According to r²SCAN+rVV10, the CsErSiS₄(001) surface in P2₁2₁2₁ (top layer Cs, then S) has a direction-averaged surface stress (tensile positive) of 0.1 N/m.
At the r²SCAN+rVV10 level, the (001) surface of Si2NCl5 in P21/c (ending in Cl over Cl, Cl, Si and N) shows a direction-averaged surface stress (tensile positive) of 0.0 N/m.
According to r²SCAN, the YB₂C₂(100) surface in P4/mbm (top layer a half layer of Y, then B) has a direction-averaged surface stress (tensile positive) of 0.1 N/m.
At the r²SCAN level, the Li₂PtSb(100) surface in F4̄3m (top layer a half layer of LiSb, then LiPt) shows a direction-averaged surface stress (tensile positive) of 0.9 N/m.